Computed values

Calculations on P6$_3$/mmc Zr(10$\bar{1}$1)/I4/mmm Ba$_2$PbO$_4$(001) with r2SCAN+rVV10 yield a shortest distance across of 1.92 Å and an interface dipole of 2.07 eV. Calculations on hexagonal Pt$_3$Nb (P6$_3$/mmc) with MACE-MPA-0 (machine-learned potential) yield a shear modulus (Hill average) of 99.64 GPa, a Young's modulus (Hill average) of 265.6 GPa, an elastic constant C11 of 427.5 GPa, an elastic constant C12 of 207.6 GPa, an elastic constant C13 of 174.5 GPa and an elastic constant C33 of 415.4 GPa. Calculations on In2Sn2S5 (C2/m) with r2SCAN+rVV10 yield an elastic constant (C46) of 1.0 GPa. Calculations on WNi3Zn2 (P4/mmm) with PBEsol+DMFT yield a largest lasting moment of a d shell in the paramagnet of 0.064 μB, a largest instantaneous moment of a d shell of 0.994 μB and a mass enhancement of the quasiparticles of 1.206.